DFT results

Os (P63/mmc) | PBEsol | unit-cell volume (2 atoms): 27.78 Å³ | volume per atom: 13.89 Å³
Mn$_3$K$_2$O$_7$ (P$\bar{1}$, #2) | r²SCAN+U | unit-cell volume: 312.5 Å³ | number of formula units Z: 2
MoPd3 (P63/mmc) | HSE06 | unit-cell volume (Z = 2): 117.6 Å³
AlTlO$_2$ (R32, #155) | r2SCAN | unit-cell volume (hexagonal axes, 24 atoms): 356.6 Å³